PET-OMAD-S (machine-learned potential) run on PdPtGe (Pm) finished: unit cell volume (9 atoms) = 134.2 Å³
PET-MAD-S 1.6 (machine-learned potential) run on CdCN2 (R-3m) finished: volume of the unit cell (hexagonal axes, 12 atoms) = 158.2 Å³